We ran r2SCAN meta-GGA on Li2Se2O7 [Pnma] and found that its Se 4p orbital occupancy per atom is 1.5, its centre of gravity of the occupied Se 4p states with respect to the top of the valence band is -5.26 eV, its O 2p orbital occupancy per atom is 4.9 and its centre of gravity of the occupied O 2p states with respect to the top of the valence band is -2.16 eV.

When Al3Au4Mg [I4/mmm] is calculated with r2SCAN meta-GGA, the density of states at the Fermi level with spin-orbit coupling is 0.26 per eV per atom.